When NiAs-type VTe (P63/mmc) (transition: Néel) is calculated with HSE06 fit to orders, the mean-field Néel temperature T_N from HSE06 energy mapping is 965 K, the Weiss temperature θ from exchange constants fitted to HSE06 spin-configuration energies is -788 K, the magnon bandwidth from HSE06 energy mapping is 171 meV and the HSE06 magnon velocity vm by the energy-mapping method is 63.5 km/s. In the lab, VTe (phase not stated) shows a Curie-Weiss temperature of 0 K.